Computed values

crystal, space group, functional, result
K2Tl3InI6, C2, r2SCAN+SOC, cell volume V 1049 Å³; number of atoms in the cell 24
Pd2ZnIn, Fm-3m, r2SCAN+D3(BJ), unit cell volume 247.5 Å³; number of formula units Z 4
Ra₂Pt, #164, r2SCAN+rVV10, unit cell volume (Z = 1) 142.7 Å³
Be₂Ga₅P₅Se₂, #44, HSE06 hybrid DFT, volume of the unit cell 546.6 Å³; number of atoms in the cell 28
InAlGa2As4, Amm2, GGA-PBEsol, cell volume V 384.5 Å³; number of formula units Z 2
PdPt₃P₂Te₆, #12, r2SCAN meta-GGA, volume of the unit cell (24 atoms) 567.5 Å³; volume per atom 23.65 Å³
Nb₂AuSi₂Sb₂, #115, r2SCAN meta-GGA, unit cell volume 137.6 Å³; number of atoms in the cell 7
La₅Cu₂Zn, #140, r2SCAN meta-GGA, volume of the conventional unit cell 888.6 Å³; number of atoms in the cell 32; volume per atom 27.77 Å³
LaTiAlGe₂, #119, PET-OMat-S (machine-learned potential), unit-cell volume 204.3 Å³; number of atoms in the cell 10; volume per atom 20.43 Å³
Na2LiCu3Cl6, P31m, GGA-PBE, conventional cell volume 275.0 Å³; number of atoms in the cell 12
γ-CuI, #216, PET-MAD-S 1.6 (machine-learned potential), unit cell volume (Z = 4) 217.2 Å³
Au3Ni3Sn2, P-6m2, GGA-PBE, unit-cell volume 134.1 Å³; number of formula units Z 1
ScZrZn₂, #225, r2SCAN meta-GGA, unit cell volume 293.9 Å³; number of formula units Z 4
Ca₂(O₂)Cl₂, #12, r2SCAN meta-GGA, unit-cell volume 240.5 Å³; number of formula units Z 2
Cr₃PtAu₄, #10, r2SCAN meta-GGA, volume of the conventional unit cell 130.3 Å³; number of formula units Z 1
SbTeI, #14, SevenNet-0+D3(BJ) (machine-learned potential), cell volume 424.1 Å³; number of formula units Z 4; volume per atom 35.34 Å³